Calculated properties

At the r²SCAN level, Ni2CrSe4 (P-1) shows a plasma frequency of 1.77 eV, a rms Fermi velocity of 2.38 ×10⁵ m/s, a resistivity times mean free path of 40.3 ×10⁻¹⁶ Ω m², a lowest plasma frequency of 1.28 eV, a highest plasma frequency of 2.03 eV and a resistivity times mean free path along best axis of 30.5 ×10⁻¹⁶ Ω m².
At the r2SCAN+rVV10 level, C11H14Cl2F4N2OOs (P-1) shows an energy of formation of -0.48 eV/atom.
According to PET-OMat-S (machine-learned potential), MnGe3SSe3 (Cm) (remark: not the ground state; without LO-TO splitting) has a top optical phonon of 242 cm-1.
According to r²SCAN, Hf2CBi (R-3m) has a phonon-limited resistivity at 300 K along the best direction in r2SCAN of 19.46 μΩ cm, a ratio of the highest to the lowest resistivity by direction in r2SCAN of 4.85, a phonon-limited resistivity at 77 K by Ziman's formula of 5.52 μΩ cm, a rise of the phonon-limited resistivity with temperature at 300 K in r2SCAN of 0.353 % per K, a Drude lifetime of the electrons at 300 K in r2SCAN of 5.7 fs and a plasma energy in r2SCAN of 5.72 eV.
According to r²SCAN, GaSc5 (Cm) has a net moment of 0.00 μB/atom.
According to PBEsol, Ba6SrBi3F8 (P4/mmm) (wavelength: 633, thickness: 10) has a redness a* of 25, a yellowness b* of -13, a chroma C* of 28, a share of sunlight that a flat surface absorbs of 55 %, a transmittance of daylight through a film 10 nm thick of 95 % and a width of the hyperbolic range of photon energy of 1.62 eV.
According to HSE06 + SOC, electrons in SnHgCu2Se3S (Cm) has a Seebeck coefficient at 600 K (doping 1e+18 per cm³) of -257 μV/K and a Seebeck coefficient at 600 K (doping 1e+19 per cm³) of -115 μV/K.
According to r²SCAN, MgBa2F6 (P-3m1) has a highest phonon frequency of 524 cm-1, a highest longitudinal phonon frequency at gamma of 524 cm-1, a mean phonon frequency of 232 cm-1, a Debye temperature of the mean phonon frequency of 445 K, a widest phonon gap of 25 cm-1 and a zero point energy of 43.2 meV/atom.